formula & symmetry & theory & average volume of barium atoms by Bader partitioning [Å³] & average volume of gallium atoms by Bader partitioning [Å³] & average volume of germanium atoms by Bader partitioning [Å³] \\
\hline
barium gallium germanide Ba$_5$Ga$_2$Ge$_7$ & #12 & r²SCAN & 29.2 & 22.7 & 30.4 \\